We ran r²SCAN+rVV10 on amorphous La0.49Hf0.31Al0.2O1.655 (remark: a learned potential made the glass) and found that its glass-limit thermal conductivity at 300 K from Cahill's formula is 0.80 W m-1 K-1, its high-temperature limit of the Cahill-Pohl minimum thermal conductivity is 0.87 W m-1 K-1, its longitudinal wave velocity is 4.63 km s⁻¹ and its shear wave velocity is 2.33 km s⁻¹.
We ran r²SCAN+rVV10 on amorphous zirconium scandium hafnium oxynitride (Sc/(Zr+Sc+Hf) = 0.21, Hf/(Zr+Sc+Hf) = 0.12, N/(N+O) = 0.49) (remark: a learned potential made the glass) and found that its glass-limit thermal conductivity at 300 K from Cahill's formula is 1.1 W m-1 K-1, its high-temperature limit of the Cahill-Pohl minimum thermal conductivity is 1.2 W m-1 K-1, its longitudinal wave velocity is 6.08 km s⁻¹ and its shear wave velocity is 3.14 km s⁻¹.
We ran r²SCAN+rVV10 on amorphous Ag18Te82 (remark: a learned potential made the glass; its conductivities tend to be high) and found that its glass-limit thermal conductivity at 300 K from Cahill's formula is 0.27 W m-1 K-1, its high-temperature limit of the Cahill-Pohl minimum thermal conductivity is 0.28 W m-1 K-1, its longitudinal wave velocity is 2.47 km s⁻¹ and its shear wave velocity is 1.28 km s⁻¹.
We ran r²SCAN+rVV10 on amorphous Si0.67P0.23Al0.1O2.065 (remark: a learned potential made the glass; the cells have voids) and found that its glass-limit thermal conductivity at 300 K from Cahill's formula is 1.0 W m-1 K-1, its high-temperature limit of the Cahill-Pohl minimum thermal conductivity is 1.1 W m-1 K-1, its longitudinal wave velocity is 5.48 km s⁻¹ and its shear wave velocity is 3.38 km s⁻¹.